Simulation summary

Cd4ZnO5 (Cmc21), temperature: 300 | PET-OMAD, anharmonic (SCPH), on a structure that the potential relaxed and DFT didn't | static frequency of the softest supercell mode at 300 K from SCPH with an MLIP 26 1/cm | static ω of the softest cell-doubling phonon (T = 300 K, SCPH, ML potential) 30 1/cm | σ^A (300 K, SCPH, MLIP, incl. zero-point motion) 0.30 | vibrational free energy at 300 K from SCPH with a machine-learned potential 0.9 meV/atom | minimum T with no imaginary phonon modes (SCPH + MLIP) 0.0 K | lattice anharmonicity σ at 300 K (SCPH with a machine-learned force field, zero-point effects omitted) 0.28